formula, symmetry, functional, remark, bulk over shear modulus, longitudinal sound speed [km/s], transverse sound speed [km/s], mean sound speed [km/s], Debye temperature [K], minimum lattice thermal conductivity [W/(m K)]
Ba8CaAu4, C2/m, r²SCAN, "metallic, and in good metals electrons carry most of the heat", 2.21, 2.13, 1.13, 1.27, 103, 0.18
Mn2CrSe4, P-1, r²SCAN, "metallic, and in good metals electrons carry most of the heat", 1.75, 4.24, 2.42, 2.69, 294, 0.68
InAu5, "C2/m, No. 12", r²SCAN, "metallic, and in good metals electrons carry most of the heat", 8.62, 3.06, 0.97, 1.10, 125, 0.40
CaAgScS3, P21/m, r²SCAN, -, 2.06, 5.08, 2.75, 3.07, 334, 0.79